DFT results

Task: estimate the r²SCAN result for Dy2Rh3Sn5 (Cmc2_1).
Answer: bulk resistivity times mean free path along the axis where the product is largest 99.0 ×10⁻¹⁶ Ω m²

Q: What does r2SCAN+rVV10 give for ZrNbTe4 (P2/m)?
A: The bulk resistivity times mean free path along the axis where the product is largest is 72.6 ×10⁻¹⁶ Ω m² and the charge-current spin polarization Pj is 0.0 %.

Task: estimate the r²SCAN result for Sc2Zn16Si (R3m).
Answer: bulk resistivity times mean free path along the axis where the product is largest 21.6 ×10⁻¹⁶ Ω m²

Task: estimate the r²SCAN result for ordered Sn0.5Ge0.5S (Pmm2).
Answer: bulk resistivity times mean free path along the axis where the product is largest 549 ×10⁻¹⁶ Ω m²

Q: What does r²SCAN give for Ca2Nb3Ge4 (P21/c)?
A: The bulk resistivity times mean free path along the axis where the product is largest is 50.9 ×10⁻¹⁶ Ω m².

Task: estimate the r²SCAN result for Nb4InSiC2 (P-6m2).
Answer: bulk resistivity times mean free path along the axis where the product is largest 43.3 ×10⁻¹⁶ Ω m²

Q: What does r²SCAN give for Sc3AuN (C2/c)?
A: The bulk resistivity times mean free path along the axis where the product is largest is 20.6 ×10⁻¹⁶ Ω m².

Task: estimate the r²SCAN result for WPd12Al3 (P4/mmm).
Answer: bulk resistivity times mean free path along the axis where the product is largest 44.7 ×10⁻¹⁶ Ω m²

Q: What does r²SCAN give for Hf2CrPd (P4/mmm)?
A: The bulk resistivity times mean free path along the axis where the product is largest is 11.4 ×10⁻¹⁶ Ω m² and the charge-current spin polarization Pj is 9 %.

Task: estimate the r²SCAN result for Mg2CoNiAs2 (Ibam).
Answer: bulk resistivity times mean free path along the axis where the product is largest 37.9 ×10⁻¹⁶ Ω m²

Q: What does r²SCAN give for LaCoNiSi2 (I-4m2)?
A: The bulk resistivity times mean free path along the axis where the product is largest is 16.7 ×10⁻¹⁶ Ω m² and the charge-current spin polarization Pj is 32 %.

Q: What does r²SCAN give for Sr2AgAu (Pmc2_1)?
A: The bulk resistivity times mean free path along the axis where the product is largest is 31.1 ×10⁻¹⁶ Ω m².

Q: What does r²SCAN give for Pd14AgBi (P4/mmm)?
A: The bulk resistivity times mean free path along the axis where the product is largest is 12.9 ×10⁻¹⁶ Ω m².

Q: What does r²SCAN give for La2Ga3 (Cmcm)?
A: The bulk resistivity times mean free path along the axis where the product is largest is 53.2 ×10⁻¹⁶ Ω m².

Task: estimate the r²SCAN result for TiCu4ZnIn2 (P4/mmm).
Answer: bulk resistivity times mean free path along the axis where the product is largest 21.3 ×10⁻¹⁶ Ω m²

Task: estimate the r²SCAN result for Na3Mn3CrSe8 (R-3m).
Answer: bulk resistivity times mean free path along the axis where the product is largest 115 ×10⁻¹⁶ Ω m² and charge-current spin polarization Pj 100 %

Task: estimate the r²SCAN result for Cu5ZnGa2 (I4/mmm).
Answer: bulk resistivity times mean free path along the axis where the product is largest 10.7 ×10⁻¹⁶ Ω m²

Task: estimate the r²SCAN result for ScHf5Ir6 (Immm).
Answer: bulk resistivity times mean free path along the axis where the product is largest 20.5 ×10⁻¹⁶ Ω m²

Task: estimate the r²SCAN result for BaSrNi4Sn2 (P-6m2).
Answer: bulk resistivity times mean free path along the axis where the product is largest 149 ×10⁻¹⁶ Ω m²

Q: What does r²SCAN give for Y2Si3 (Cmcm)?
A: The bulk resistivity times mean free path along the axis where the product is largest is 37.5 ×10⁻¹⁶ Ω m².

Q: What does r²SCAN give for BaCuSn2 (Cmcm)?
A: The bulk resistivity times mean free path along the axis where the product is largest is 105 ×10⁻¹⁶ Ω m².

Q: What does r²SCAN give for CaCu2In4 (Pnma)?
A: The bulk resistivity times mean free path along the axis where the product is largest is 48.9 ×10⁻¹⁶ Ω m².

Q: What does r²SCAN give for MgTi2In2 (P4/mbm)?
A: The bulk resistivity times mean free path along the axis where the product is largest is 45.7 ×10⁻¹⁶ Ω m².

Task: estimate the r²SCAN result for Mn5Co3 (Cmmm).
Answer: bulk resistivity times mean free path along the axis where the product is largest 31.6 ×10⁻¹⁶ Ω m² and charge-current spin polarization Pj 99 %

Task: estimate the r²SCAN result for CaCrZr2N4 (Cmcm).
Answer: bulk resistivity times mean free path along the axis where the product is largest 224 ×10⁻¹⁶ Ω m²

Q: What does r²SCAN give for BaCu2Al5 (Immm)?
A: The bulk resistivity times mean free path along the axis where the product is largest is 24.5 ×10⁻¹⁶ Ω m².

Task: estimate the r²SCAN result for HfTi2Ni9 (P4/mmm).
Answer: bulk resistivity times mean free path along the axis where the product is largest 69.4 ×10⁻¹⁶ Ω m²

Q: What does r²SCAN give for LaAl3Si2 (P6/mmm)?
A: The bulk resistivity times mean free path along the axis where the product is largest is 14.5 ×10⁻¹⁶ Ω m².

Q: What does r²SCAN give for MnGaGe (P4/nmm)?
A: The bulk resistivity times mean free path along the axis where the product is largest is 14.4 ×10⁻¹⁶ Ω m².

Q: What does r²SCAN give for ordered Mg7Ga0.5Al0.5 (P-6m2)?
A: The bulk resistivity times mean free path along the axis where the product is largest is 13.9 ×10⁻¹⁶ Ω m².

Task: estimate the r²SCAN result for Sr8PtAg2 (C2/m).
Answer: bulk resistivity times mean free path along the axis where the product is largest 43.8 ×10⁻¹⁶ Ω m²

Task: estimate the r²SCAN result for AgAu6Sn (P-6m2).
Answer: bulk resistivity times mean free path along the axis where the product is largest 15.9 ×10⁻¹⁶ Ω m²